1. Ta6RhSn [Pm-3]: DFT (r2SCAN) interband imaginary permittivity ε″ at 0.5 eV 96, interband imaginary permittivity ε″ at 0.75 eV 42, interband imaginary permittivity ε″ at 1 eV 36, interband imaginary permittivity ε″ at 1.25 eV 42, interband imaginary permittivity ε″ at 1.5 eV 46, interband imaginary permittivity ε″ at 2 eV 38